Calculated properties

| compound | symmetry | theory | result |
|---|---|---|---|
| HfNbIn2 | P4/mmm | DFT (r2SCAN) | size of the Nb NMR quadrupolar coupling C_Q 42.4 MHz; highest nuclear quadrupole resonance frequency of niobium 7.07 MHz; electric field gradient V_zz at In -13.6 ×10²¹ V/m²; asymmetry parameter η of the In EFG tensor 0.09; size of the In NMR quadrupolar coupling C_Q 254 MHz; highest nuclear quadrupole resonance frequency of indium 42.2 MHz |
| pyrite-type iridium oxide | - | DFT (r2SCAN) | rms vibrational amplitude of iridium along a single axis at T = 0 K 0.022 Å; rms vibrational amplitude of oxygen along a single axis at T = 0 K 0.047 Å |